At the r²SCAN+D3(BJ) level, SnPt2S2Se4 (C2/m, no. 12) shows a unit-cell volume (18 atoms) of 396.9 Å³ and a volume per atom of 22.05 Å³.

According to PBEsol, Mn (manganese) (Fm-3m, no. 225) has a conventional cell volume of 41.41 Å³ and a number of atoms in the cell of 4.